First-principles data

Q: What does r²SCAN+rVV10 give for C14H14ClN3O (P-1)?
A: The electron effective mass is 12.00 electron masses.

Q: What does rVV10 give for C14H24Ge2 (C2/m) (remark: doubtful)?
A: The electron effective mass is 2.22 electron masses.

Q: What does r²SCAN+U give for CrV2(PO4)3 (C2/c)?
A: The electron effective mass is 20.00 electron masses.

Task: estimate the r²SCAN+rVV10 result for Cs5K3Cl8 (R-3m).
Answer: electron effective mass 0.45 electron masses

Q: What does r²SCAN+rVV10 give for CsZn5Cl11 (C2/m)?
A: The electron effective mass is 0.44 electron masses.

Task: estimate the r2SCAN result for CaPd3Ti4O12 (Im-3).
Answer: electron effective mass 1.50 electron masses

Q: What does r2SCAN give for Li2CaZrS4 (P2/m)?
A: The electron effective mass is 0.60 electron masses.

Q: What does r²SCAN+rVV10 give for CaYInCl6 (P-31c)?
A: The electron effective mass is 1.60 electron masses.

Q: What does PBEsol give for Rb4NaAgLi2Te4 (I-42m)?
A: The electron effective mass is 0.20 electron masses.

Task: estimate the r²SCAN+U result for BaLuFe4O7 (P21).
Answer: electron effective mass 19.00 electron masses

Q: What does r2SCAN give for Li5SiN3 (C2/c)?
A: The electron effective mass is 0.45 electron masses.

Task: estimate the LDA result for TiAuAl (F-43m).
Answer: electron effective mass 0.60 electron masses

Task: estimate the SOGGA result for CsYLuF7 (Amm2).
Answer: electron effective mass 0.53 electron masses

Task: estimate the r2SCAN result for Rb2ZrF6 (Cmcm).
Answer: electron effective mass 26.00 electron masses

Task: estimate the SCAN result for Ag2Al2Se3Te (C2).
Answer: electron effective mass 0.15 electron masses

Q: What does r²SCAN+rVV10 give for Lu2CBr2 (R-3m)?
A: The electron effective mass is 0.50 electron masses.